Q: What does HSE06 give for TiZn (P4/mmm)?
A: The unit-cell volume is 30.86 Å³ and the number of formula units Z is 1.

Q: What does r2SCAN give for La12Cu5Sn (Immm)?
A: The unit-cell volume is 1075 Å³ and the number of formula units Z is 2.

Task: estimate the r2SCAN result for alpha-Sc.
Answer: cell volume 49.82 Å³, number of atoms in the cell 2 and volume per atom 24.91 Å³

Q: What does r2SCAN+rVV10 give for Sn2Bi2STe4 (R3m)?
A: The cell volume V (hexagonal axes, Z = 3) is 874.3 Å³ and the volume per atom is 32.38 Å³.

Task: estimate the PBE result for ScBN2 (P3m1).
Answer: unit cell volume (Z = 1) 41.26 Å³ and volume per atom 10.32 Å³

Q: What does r2SCAN give for PtLi2PoO6 (Pnn2)?
A: The unit cell volume is 223.4 Å³ and the number of formula units Z is 2.

Task: estimate the PBE result for Hf3O8 (Cmmm).
Answer: unit-cell volume 307.4 Å³ and number of atoms in the cell 22

Task: estimate the MACE-MPA-0 (machine-learned potential) result for Heusler SnPd2Ti.
Answer: cell volume 271.0 Å³ and number of formula units Z 4